Calculated properties

DFT (r2SCAN) predicts that CsMgBiBr6 [P312] has a lowest q = 0 optical phonon frequency ν_opt (minus sign if imaginary) of 27.55 cm^-1, an average high-frequency dielectric constant of 3.087, a direction-averaged n(0) of 1.757 and a birefringence Δn (ne − no) of -0.176.

DFT (r2SCAN) predicts that Sr6Cu(CN2)2N3 [P21/c] has an electron effective mass for density of states calculations of 1.2 m₀, an electron effective density of states (Nc) at 300 K of 3.4e+19 per cm³, an energy difference between the first and second conduction bands of 0.00 eV, an effective mass of a hole (m*h) of 9.8 m₀, an effective hole mass for density of states calculations of 13 m₀ and a 300 K effective density of valence-band states NV of 1.2e+21 per cm³.

DFT (PBEsol) gives HfFeIrTl [F-43m] a lowest q = 0 optical phonon frequency ν_opt (minus sign if imaginary) of 140.2 cm^-1.

r2SCAN+rVV10 predicts that ZnInGaTe2Se2 [P1] has a stiffness coefficient c45 of 0.0 GPa, a stiffness coefficient c46 of 0.1 GPa and a stiffness coefficient c56 of 0.0 GPa.